Pb2InTaO6 (space group P4/mmm) by r2SCAN+rVV10 -> cell volume V 137.0 Å³, number of formula units Z 1
HfVTi2N4 (space group I4/mmm) by r²SCAN (remark: not the ground state; doubtful) -> cell volume V 158.4 Å³, number of formula units Z 2